- Sc6Ir5Al (Immm): r2SCAN plasma frequency 1.83 eV, rms Fermi velocity 4.18 ×10⁵ m/s, resistivity times mean free path 71.2 ×10⁻¹⁶ Ω m², lowest plasma frequency 1.21 eV, highest plasma frequency 2.58 eV, resistivity times mean free path along best axis 45.0 ×10⁻¹⁶ Ω m²